{"compound": "rhodochrosite (manganese carbonate)", "method": "PBE0", "a-axis length [Å]": 4.775, "length of lattice vector c [Å]": 15.732, "measured": "a = 4.777, c = 15.664 Å (calcite type (rhodochrosite), 299 K, X-ray diffraction)"}
{"compound": "non-crystalline S0.51Ge0.39Si0.1", "method": "r2SCAN+rVV10", "remark": "a learned potential made the glass", "mass density [g/cm^3]": 3.288, "Young's modulus [GPa]": 31.714, "average CN": 2.917, "mean bond distance [Å]": 2.325, "energy of formation from the elements [eV per atom]": -0.271}
{"compound": "YPtSn", "space_group": "P-62m", "method": "r2SCAN meta-GGA", "resistivity at 300 K with current parallel to a [μΩ-cm]": 45, "c-axis resistivity at 300 K [μΩ-cm]": 18}
{"compound": "Ba2CaIn2P4", "space_group": "C2/m", "method": "r2SCAN+rVV10", "mean vibrational wavenumber of the Ba sublattice [cm⁻¹]": 79, "mean vibrational wavenumber of the Ca sublattice [cm⁻¹]": 173, "mean vibrational wavenumber of the In sublattice [cm⁻¹]": 118, "mean vibrational wavenumber of the P sublattice [cm⁻¹]": 226}
{"compound": "1L-MoO3/1L-MgAl2S4", "method": "r2SCAN+rVV10", "remark": "unreliable, as it has next to no gap", "interlayer binding energy [meV/Å^2]": 11.45}
{"compound": "Ba3ZnNb2O9", "space_group": "P-3m1", "system": "electrons", "method": "HSE06+SOC", "absolute Seebeck coefficient S(T = 900 K) at doping level N = 1e+18 cm⁻³ [uV/K]": -766, "absolute Seebeck coefficient S(T = 900 K) at doping level N = 1e+19 cm⁻³ [uV/K]": -568, "absolute Seebeck coefficient S(T = 900 K) at doping level N = 1e+20 cm⁻³ [uV/K]": -374, "absolute Seebeck coefficient S(T = 900 K) at doping level N = 1e+21 cm⁻³ [uV/K]": -195}
{"compound": "orthorhombic V2B3", "space_group": "Cmcm", "system": "biaxially strained by +2% in the (001) plane", "method": "r2SCAN meta-GGA", "lowest zone-center optical phonon frequency (negative if imaginary) [cm⁻¹]": 178.9}
{"compound": "Ag2MgGeO4", "space_group": "I-4", "system": "Co on Mg's site", "method": "r2SCAN with HSE06 band edges", "remark": "further charges may be stable", "unpaired electron number in the q = +1 state": 4, "unpaired electron number in the q = 0 state": 3}